Computed values

At the HSE level, a Nd substitutional on Ca in double perovskite Ca3O6Te (atomic position 4e: 0.23, 0.05, 0.74) (remark: 4f levels left out) shows a charge-state transition level (+/-) referenced to the VBM of 4.45 eV and a charge-state transition level (+/-) under the CBM of 1.00 eV. At the DD-RSH-CAM level, a Mg substitutional on Na in ClF6Na3Sn2 [No. 167] (Wyckoff position 6b at (0, 0, 0)) shows a charge-state transition level (+/-) referenced to the VBM of 4.85 eV and a charge-state transition level (+/-) under the CBM of 0.99 eV. According to r2SCAN with HSE06 band edges, interstitial Ti in hexagonal BaTiO3 [P63/mmc] (remark: further charges may be stable; The perfect crystal gains by a distortion that a defect or a carrier set off in another calculation, so it is probably unstable at 0 K, and these numbers are for the undistorted form) has a charge-state transition level (4+/3+) referenced to the VBM of 2.46 eV. According to HSE, a C substitutional on O in triclinic CaO5Si2 (on the 2i (0.07, 0.2, 0.39) site) (remark: further charges may be stable) has a charge-state transition level (4+/3+) referenced to the VBM of 1.44 eV, a charge-state transition level (4+/3+) under the CBM of 5.50 eV, a charge-state transition level (3+/2+) referenced to the VBM of 2.34 eV, a charge-state transition level (3+/2+) under the CBM of 4.60 eV, a charge-state transition level (2+/0) referenced to the VBM of 2.61 eV and a charge-state transition level (2+/0) under the CBM of 4.33 eV. According to r2SCAN+rVV10 with HSE06 band edges, a Li substitutional on Hg in cinnabar-type HgTe (remark: further charges may be stable) has a charge-state transition level (+/-) referenced to the VBM of 0.06 eV and a charge-state transition level (+/-) under the CBM of 0.89 eV. According to r2SCAN+rVV10 with HSE06 band edges, a Ge substitutional on As in As4Mg5Rb2 [No. 63] (8f site at (0, 0.27, 0.1)) has a charge-state transition level (+/0) referenced to the VBM of 0.31 eV, a donor ionization energy (+/0) of 1.79 eV, an acceptor ionization energy (0/-) of 0.84 eV and a charge-state transition level (0/-) under the CBM of 1.27 eV. According to r2SCAN with HSE06 band edges, the H interstitial in B7Mg [No. 74] has a charge-state transition level (+/-) referenced to the VBM of 2.02 eV and a charge-state transition level (+/-) under the CBM of 0.13 eV. According to r2SCAN+rVV10 with HSE06 band edges, the Li interstitial in O5V2 [No. 62] (remark: further charges may be stable) has a charge-state transition level (+/0) referenced to the VBM of 3.07 eV and a donor ionization energy (+/0) of 0.49 eV. According to r2SCAN with HSE06 band edges, Mn on W's site in YWN3 [P21/m] (remark: further charges may be stable) has a charge-state transition level (+/0) referenced to the VBM of 0.48 eV, a donor ionization energy (+/0) of 1.91 eV, an acceptor ionization energy (0/-) of 1.10 eV, a charge-state transition level (0/-) under the CBM of 1.28 eV, a charge-state transition level (-/2-) referenced to the VBM of 1.63 eV and a charge-state transition level (-/2-) under the CBM of 0.76 eV. At the HSE level, an Al substitutional on Be in BaBe2O7Si2 [No. 31] shows a charge-state transition level (+/-) referenced to the VBM of 6.23 eV, a charge-state transition level (+/-) under the CBM of 1.40 eV, a charge-state transition level (-/3-) referenced to the VBM of 7.42 eV and a charge-state transition level (-/3-) under the CBM of 0.21 eV. According to HSE, a native Ba interstitial in BaGe2O5 [No. 64] has a charge-state transition level (2+/+) referenced to the VBM of 2.36 eV, a charge-state transition level (2+/+) under the CBM of 1.55 eV, a charge-state transition level (+/0) referenced to the VBM of 2.78 eV and a donor ionization energy (+/0) of 1.13 eV. According to r2SCAN with HSE06 band edges, a B substitutional on O in cubic O3Sc2 [No. 206] has a charge-state transition level (3+/2+) referenced to the VBM of 3.71 eV, a charge-state transition level (3+/2+) under the CBM of 1.99 eV, an acceptor ionization energy (0/-) of 4.17 eV, a charge-state transition level (0/-) under the CBM of 1.53 eV, a charge-state transition level (-/3-) referenced to the VBM of 5.11 eV and a charge-state transition level (-/3-) under the CBM of 0.58 eV. At the r2SCAN+rVV10 with HSE06 band edges level, a vacancy on the Al sublattice in AlIn3Sb4 [No. 215] shows a charge-state transition level (+/3-) referenced to the VBM of 0.39 eV and a charge-state transition level (+/3-) under the CBM of 0.45 eV. According to HSE, the H interstitial in CdMg6O8Zn [No. 123] has a charge-state transition level (+/-) referenced to the VBM of 2.68 eV and a charge-state transition level (+/-) under the CBM of 0.29 eV. At the DD-RSH-CAM level, a vacancy on the Th sublattice in P6Rb4Se18Th2 [No. 2] (on the 2i (0.19, 0.78, 0.28) site) shows a charge-state transition level (+/0) referenced to the VBM of 0.57 eV, a donor ionization energy (+/0) of 2.23 eV, an acceptor ionization energy (0/-) of 1.34 eV, a charge-state transition level (0/-) under the CBM of 1.47 eV, a charge-state transition level (-/2-) referenced to the VBM of 1.38 eV and a charge-state transition level (-/2-) under the CBM of 1.42 eV. At the HSE level, an Er substitutional on Cd in Al4CdSSb4 [No. 160] (remark: 4f levels left out) shows a charge-state transition level (+/0) referenced to the VBM of 1.32 eV and a donor ionization energy (+/0) of 0.02 eV.